Calculated properties

1. cesium vanadium trichloride in P63/mmc, +1.5% biaxial strain in the (0001) plane: M06-SX (remark: doubtful: the run may have ended in a false, metastable or unconverged electronic or spin state) calculated band gap 0.00 eV
2. barium diselenide in C2/c: r2SCAN + spin-orbit coupling (remark: The undoped crystal's own electrons and holes change the coefficient by 10 μV/K or more up to 10¹⁹ per cm³ at 900 K, and the second set's often at heavier doping and lower temperature too. Those values, of which some even have their sign reversed, hang on the gap, and on giving electrons and holes the same relaxation time. r2SCAN usually makes a gap too narrow. HSE06 gives these bands a gap of 1.58 eV) undoped Seebeck coefficient (best conducting, 600 K) -790 μV/K, undoped Seebeck coefficient (best conducting, 900 K) -585 μV/K, undoped Seebeck coefficient (second, 600 K) -636 μV/K, undoped Seebeck coefficient (second, 900 K) -462 μV/K
3. NbTe4 in P4/mcc: r2SCAN + spin-orbit coupling (remark: The undoped crystal's own electrons and holes change the coefficient by 10 μV/K or more up to 10²¹ per cm³ at 300 K, up to 10²¹ at 600 K and up to 10²¹ at 900 K, and the second set's often at heavier doping and lower temperature too. Those values, of which some even have their sign reversed, hang on the overlap, and on giving electrons and holes the same relaxation time. r2SCAN can close a real gap. HSE06 gives these bands no gap) undoped conductivity over relaxation time (300 K) 100 ×10¹⁸ per Ω m s, undoped conductivity over relaxation time (600 K) 100 ×10¹⁸ per Ω m s, undoped conductivity over relaxation time (900 K) 100 ×10¹⁸ per Ω m s
4. bixbyite indium oxide, vacancy on the indium sublattice next to a vacancy on the oxygen sublattice (VIn–VO): HSE06 hybrid DFT binding energy (positive if they attract) (v_In(-3) + v_O(+2) → v_In–v_O(-1)) 3.12 eV
5. PdY6Ge2 in P-62m: r2SCAN meta-GGA electrons per atom (filled shells, Ge 4p) 3.3, band centre from the Fermi level (filled shells, Ge 4p) -1.94 eV
6. Ni4Nb in R-3m: r2SCAN meta-GGA density of states within about 0.2 eV of the Fermi level 1.164 states/eV per atom, spin polarisation near the Fermi level -58.95 %, shear modulus (Hill average) 52.45 GPa, Young's modulus (Hill average) 144.0 GPa, elastic constant C11 263.1 GPa, elastic constant C12 177.9 GPa
7. Mg2CaSe3 in Immm: DFT (PBEsol) (remark: without LO-TO splitting) highest zone-center phonon frequency 246 cm-1
8. InZn4As3 in R-3m: r2SCAN meta-GGA permittivity at 633 nm (ε1) 20, permittivity at 633 nm (ε2) 15
9. Ni2Mg in P63/mmc: r2SCAN meta-GGA states at the Fermi level 1.05 per eV per atom
10. Cu3PSe2S2 in C2: r2SCAN meta-GGA volume 18.7 Å³/atom
11. C44H24N4 in P-1: r2SCAN+rVV10 volume 10.0 Å³/atom
12. Zn4Cu2Pd3 in C2/m: r2SCAN meta-GGA interband ε2 (3 eV) 6.7, interband ε2 (5 eV) 6.3